orthorhombic calcium metagermanate perovskite by HSE06 => volume of the conventional unit cell (Z = 4) 206.6 Å³
ScYAuAg (space group F-43m, No. 216) by r2SCAN => volume of the conventional unit cell (Z = 4) 344.4 Å³, volume per atom 21.52 Å³
palladium diselenide (space group P2_1/c, No. 14) by r2SCAN+rVV10 => volume of the conventional unit cell (Z = 2) 131.5 Å³
cubic strontium hafnate by optB88-vdW => volume of the conventional unit cell 69.67 Å³, number of atoms in the cell 5
Ta3W6NbMo2 (space group Immm, No. 71) by MS-PBEl => volume of the conventional unit cell 390.1 Å³, number of formula units Z 2
BeHgZn2S4 (space group R3m) by PBEsol => volume of the conventional unit cell (hexagonal axes, 24 atoms) 463.5 Å³
Zr5NbC5 (space group C2/m, No. 12) by HSEsol => volume of the conventional unit cell (22 atoms) 295.0 Å³
α-Ga4GeO8 (space group C2/m) by PBEsol => volume of the conventional unit cell 284.7 Å³, number of formula units Z 2
strontium peroxide (space group I4/mmm, No. 139) by r2SCAN => volume of the conventional unit cell (6 atoms) 83.34 Å³
Pb3Sn2S2Te3 (space group R3m, No. 160) by LDA => volume of the conventional unit cell (hexagonal axes, Z = 3) 868.0 Å³
bismuthinite (bismuth sulfide) (space group Pnma, No. 62) by PBE0 => volume of the conventional unit cell (Z = 4) 521.8 Å³
LaRhAu2 (space group I4/mmm, No. 139) by r2SCAN+SOC => volume of the conventional unit cell (8 atoms) 157.5 Å³
AuCu2Al (space group P4/mmm) by EAM (force field) => volume of the conventional unit cell 58.15 Å³, number of atoms in the cell 4
rutile rhodium dioxide by PBE => volume of the conventional unit cell 64.63 Å³, number of formula units Z 2, volume per atom 10.77 Å³
Mn3Ni (space group Pm-3m, No. 221) by r2SCAN (remark: doubtful) => volume of the conventional unit cell 41.32 Å³, number of atoms in the cell 4
HfNb5N6 (space group P-6m2) by PBEsol => volume of the conventional unit cell (Z = 1) 127.0 Å³, volume per atom 10.58 Å³